Computed values

With r2SCAN, we obtain for Cu2MgMnS4 (space group I-42m) (T = 300 K) (remark: metallic, and in good metals electrons carry most of the heat; the lattice part leaves out scattering by electrons, so may be too high) a lattice thermal conductivity within one 100 nm grain (a) of 4.6 W/(m K), a lattice thermal conductivity within one 100 nm grain (b) of 4.6 W/(m K) and a lattice thermal conductivity within one 100 nm grain (c) of 3.6 W/(m K).